We ran GGA-PBEsol on Ta4W18AsP [P4mm] and found that its net moment is 0.00 μB/formula unit.
We ran r²SCAN on Ca<sub>2</sub>Al<sub>3</sub>Hf<sub>18</sub>N<sub>23</sub> [R3m, #160] and found that its net moment per formula unit is 0.00 μB.